Simulation summary

CaAuMnSi2 [I-4m2, No. 119]; HSE06; calculated bandgap: 0.00 eV
Sr3CoRuO6 [C2/c]; HSE06; max. abs. magnetic moment per Co atom (within atomic spheres): 2.63 μB; max. abs. magnetic moment per Ru atom (within atomic spheres): 1.14 μB; max. abs. magnetic moment per O atom (within atomic spheres): 0.16 μB
KNd2CuS4 [Cmcm, No. 63]; r2SCAN (remark: 4f levels left out); pressure derivative of the band gap: -38.5 meV/GPa; calculated V(dE_g/dV): 2.00 eV; calculated derivative of the smallest direct gap with respect to ln V: 1.65 eV; bulk modulus under hydrostatic loading: 52.0 GPa
tetragonal SrCuO2, uniaxial [001] strain of +1.5%, laterally clamped; PBEsol+SOC; average DOS within approximately ±0.2 eV of the Fermi level: 0.182 states/eV per atom; ⟨v_F⟩: 6.673 10⁵ m/s
YPdIn5 [P4/mmm, No. 123]; r2SCAN; bulk elastic modulus: 71 GPa
CaMg2SbAs [P3m1], holes; HSE06 + SOC; (PF/τ)_max (300 K, abs(S) ≥ 100 μV/K): 4.6 ×10¹⁰ W/(m K² s)
Ta2NbWC3 [R3m, No. 160]; HSE06; calculated bandgap: 0.00 eV
KTlSc2S4 [P-6m2]; r2SCAN; CBM effective mass: 0.96 m0